Computed values

At the revPBE level, tetragonal Li4AsH [#88] shows a volume of the unit cell of 378.6 Å³ and a number of formula units Z of 4.

At the DFT (PBE) level, hexagonal Dy2Ru9Fe3P7 [#174] shows a unit cell volume of 297.2 Å³, a number of formula units Z of 1 and a volume per atom of 14.15 Å³.

According to r2SCAN meta-GGA, orthorhombic tellurium dioxide (TeO2) [#43] has a cell volume V of 380.2 Å³ and a number of formula units Z of 8.

At the HSE06 hybrid DFT level, HfZrN2O [I4mm] shows a cell volume V (10 atoms) of 173.5 Å³.

At the r2SCAN+rVV10 level, layered lithium trititanate shows a unit-cell volume (24 atoms) of 257.5 Å³.

At the PET-OMat-S (machine-learned potential) level, hexagonal TaCo3 [#194] shows a unit-cell volume (Z = 2) of 96.02 Å³.

At the r2SCAN meta-GGA level, chalcopyrite zinc germanium arsenide shows a conventional cell volume (16 atoms) of 360.5 Å³ and a volume per atom of 22.53 Å³.

According to DFT (PBEsol), Ti6VC2N5 [R3m] has a unit cell volume (hexagonal axes, 42 atoms) of 392.6 Å³.